Q: What does DFT (r2SCAN) give for a dilute solid solution of niobium in triclinic Ti₉ScN₉ (P1̄, #2)?
A: The heat of solution of Nb is 0.32 eV, the heat of solution of Nb at saturation is 0.52 eV and the change of volume by one atom of Nb is 2.2 Å³.

Task: estimate the r2SCAN+rVV10 result for monoclinic ZnMgKBr₅ (C2/c, #15).
Answer: mean Bader charge (K) 0.86 e, mean Bader charge (Mg) 1.72 e, mean Bader charge (Zn) 1.04 e and mean Bader charge (Br) -0.72 e